DFT results

Formula & Symmetry & Method & Remark & Result \\
\hline
Ti3NbN4 & Pm-3m & r²SCAN & metallic, and in good metals electrons carry most of the heat & Wiedemann–Franz estimate of κ_e at T = 300 K 28 W m-1 K-1; ratio of bulk to shear moduli (K/G) 1.60; speed of longitudinal sound waves 9.51 km s⁻¹; v_t 5.55 km s⁻¹; mean sound speed 6.16 km s⁻¹; θ_D 855 K; minimum phonon thermal conductivity 2.5 W m-1 K-1 \\
K3Bi2V3O12 & C2/c & r²SCAN & - & energy above the ground-state hull 0.0 meV atom⁻¹; crystal binding energy relative to isolated atoms 5.05 eV/atom; mass per unit volume 4.62 g/cm3; E_form (SOC) -2.234 eV/atom \\